{"formula": "TlRbP", "sg": "C2/m, no. 12", "xc": "PBEsol", "volume of the unit cell (12 atoms) [Å³]": 350.8, "volume per atom [Å³]": 29.24}
{"formula": "BaIn3", "sg": "P63/mmc", "xc": "r²SCAN", "volume of the unit cell [Å³]": 258.5, "number of atoms in the cell": 8}
{"formula": "AlMgGeN3", "sg": "Cc, no. 9", "xc": "r²SCAN", "unit-cell volume (Z = 4) [Å³]": 270.7}
{"formula": "Ni3Cu5", "sg": "Cmmm, no. 65", "xc": "EAM (force field)", "unit cell volume (16 atoms) [Å³]": 183.7}
{"formula": "InI", "sg": "Cmcm, no. 63", "xc": "r²SCAN", "unit cell volume (8 atoms) [Å³]": 302.6}
{"formula": "MnAg2SO6", "sg": "R3, no. 146", "xc": "r²SCAN", "conventional cell volume (hexagonal axes) [Å³]": 335.6, "number of atoms in the cell": 30, "volume per atom [Å³]": 11.19}
{"formula": "CuScHf", "sg": "I4mm, no. 107", "xc": "PBEsol", "volume of the conventional unit cell (6 atoms) [Å³]": 110.1}
{"formula": "ordered PbS0.4Se0.6", "sg": "C2/m, no. 12", "xc": "PBEsol", "cell volume (20 atoms) [Å³]": 543.7}
{"formula": "ordered Ta1.5Nb2.5Pt", "sg": "Amm2, no. 38", "xc": "r2SCAN+SOC", "unit cell volume [Å³]": 347.9, "number of atoms in the cell": 20}
{"formula": "Au2CdSnS3Se", "sg": "Cm", "xc": "HSE06", "cell volume V [Å³]": 412.7, "number of atoms in the cell": 16, "volume per atom [Å³]": 25.80}
{"formula": "InCu2Au2", "sg": "P3m1, no. 156", "xc": "PBEsol", "volume of the unit cell (10 atoms) [Å³]": 159.8, "volume per atom [Å³]": 15.98}
{"formula": "Cr2Y2C3", "sg": "C2/m, no. 12", "xc": "r²SCAN", "unit cell volume (Z = 2) [Å³]": 187.3, "volume per atom [Å³]": 13.38}
{"formula": "PdTl2As2Se6", "sg": "P-3, no. 147", "xc": "r2SCAN+rVV10", "conventional cell volume [Å³]": 286.3, "number of formula units Z": 1}
{"formula": "trigonal Te", "sg": "P3121", "xc": "PBE", "volume of the conventional unit cell (3 atoms) [Å³]": 107.5}
{"formula": "Ga2Cr3MoC2", "sg": "P3m1, no. 156", "xc": "r²SCAN", "unit cell volume [Å³]": 98.32, "number of formula units Z": 1, "volume per atom [Å³]": 12.29}
{"formula": "Ga3In2As4Sb", "sg": "Imm2", "xc": "HSE12s", "cell volume V [Å³]": 523.6, "number of formula units Z": 2, "volume per atom [Å³]": 26.18}
{"formula": "La3Rb3S3Te2Se", "sg": "Cm, no. 8", "xc": "r²SCAN", "cell volume V (24 atoms) [Å³]": 833.7}
{"formula": "Pt10SiGe", "sg": "P-1", "xc": "PBEsol", "cell volume V [Å³]": 179.7, "number of formula units Z": 1}
{"formula": "Pt6Sc2B", "sg": "Fm-3m, no. 225", "xc": "AM05", "cell volume (Z = 4) [Å³]": 536.2}
{"formula": "Ga4InAs5", "sg": "I-4m2, no. 119", "xc": "vdW-DF-cx", "cell volume [Å³]": 479.4, "number of formula units Z": 2}
{"formula": "WHfO4", "sg": "Cmmm, no. 65", "xc": "PBEsol", "conventional cell volume [Å³]": 141.9, "number of atoms in the cell": 12, "volume per atom [Å³]": 11.83}
{"formula": "NbSe3", "sg": "P21/m, no. 11", "xc": "PBE0", "unit cell volume [Å³]": 551.8, "number of formula units Z": 6, "volume per atom [Å³]": 22.99}
{"formula": "ZrGaBiO5", "sg": "C2, no. 5", "xc": "r2SCAN+rVV10", "unit cell volume (32 atoms) [Å³]": 408.3}
{"formula": "ZnCa4Sr3", "sg": "P4/mmm, no. 123", "xc": "r²SCAN", "conventional cell volume (Z = 1) [Å³]": 340.7, "volume per atom [Å³]": 42.59}